According to DFT (PBEsol), AgGaHgS<sub>2</sub>Se<sub>2</sub>Zn in #8 has a unit-cell volume of 371.6 Å³ and a number of formula units Z of 2. At the DFT (r2SCAN) level, rock-salt SeYb in #225 shows a unit-cell volume (8 atoms) of 198.7 Å³ and a volume per atom of 24.84 Å³. According to SevenNet-l3i5 (machine-learned potential), L12 CuPt<sub>3</sub> in #221 has a cell volume (4 atoms) of 59.41 Å³. According to DFT (r2SCAN), Al<sub>6</sub>CuNi<sub>3</sub> in #156 has a cell volume (10 atoms) of 137.3 Å³ and a volume per atom of 13.73 Å³. At the rigid-ion Morse (force field) level, O<sub>8</sub>SiTiZr<sub>2</sub> in #65 shows a unit-cell volume (24 atoms) of 265.1 Å³. According to PET-OMat-S (machine-learned potential), InN<sub>4</sub>ScZr<sub>2</sub> in #65 has a unit cell volume (16 atoms) of 195.5 Å³. According to DFT (r2SCAN), N<sub>2</sub>Ta<sub>3</sub> in #150 has a conventional cell volume of 737.4 Å³ and a number of formula units Z of 12. According to MACE-MPA-0 (machine-learned potential), Ge<sub>2</sub>LaO<sub>8</sub>Ta in #119 has a unit cell volume (24 atoms) of 311.7 Å³. According to PET-OMat-S (machine-learned potential), Ta3Mo5 in Im-3m has a conventional cell volume of 265.4 Å³ and a number of formula units Z of 2. According to DFT (PBEsol), Rh<sub>5</sub>Sn<sub>3</sub> in #65 has a unit cell volume of 252.0 Å³ and a number of formula units Z of 2. At the HISS level, VMoSi4C6 in P3m1 shows a conventional cell volume of 128.6 Å³ and a number of atoms in the cell of 12. At the DFT (r2SCAN) level, CrGdIr<sub>4</sub> in #65 shows a unit-cell volume of 408.5 Å³, a number of atoms in the cell of 24 and a volume per atom of 17.02 Å³. At the r2SCAN+rVV10 level, LiS<sub>2</sub>Y in #122 shows a conventional cell volume of 402.1 Å³ and a number of atoms in the cell of 16. At the PET-MAD-S 1.6 (machine-learned potential) level, Ag3Cu in P63/mmc shows a conventional cell volume (8 atoms) of 127.5 Å³. At the DFT (PBE) level, O<sub>3</sub>W in #221 shows a unit cell volume of 56.01 Å³ and a number of formula units Z of 1. According to DFT (PBEsol), BRu in #194 has a unit cell volume (4 atoms) of 39.80 Å³. At the PET-OMat-S (machine-learned potential) level, Ag<sub>2</sub>Ga<sub>3</sub> in #164 shows a cell volume V of 97.03 Å³ and a number of atoms in the cell of 5. At the r2SCAN+U+rVV10 level, Br<sub>2</sub>CuO<sub>2</sub>Sr<sub>2</sub> in #139 shows a conventional cell volume of 271.5 Å³, a number of atoms in the cell of 14 and a volume per atom of 19.39 Å³. According to DFT (r2SCAN), ordered Cd<sub>0.5</sub>Zn<sub>0.5</sub>Rh in #225 has a cell volume of 237.8 Å³ and a number of atoms in the cell of 16. According to DFT-LDA, Al<sub>5</sub>GaSb<sub>6</sub> in #21 has a volume of the conventional unit cell (Z = 2) of 678.9 Å³ and a volume per atom of 28.29 Å³. At the DFT (r2SCAN) level, BaO<sub>6</sub>Sr<sub>5</sub> in #12 shows a unit cell volume (24 atoms) of 430.3 Å³. According to DFT (PBEsol), Fe<sub>2</sub>MnSi in #123 has a volume of the conventional unit cell of 43.75 Å³ and a number of formula units Z of 1. At the DFT (PBE) level, Cs<sub>2</sub>O in #166 shows a volume of the conventional unit cell (hexagonal axes) of 351.9 Å³ and a number of atoms in the cell of 9. At the EAM (force field) level, CoCu<sub>2</sub> in #139 shows a cell volume V of 69.62 Å³ and a number of atoms in the cell of 6.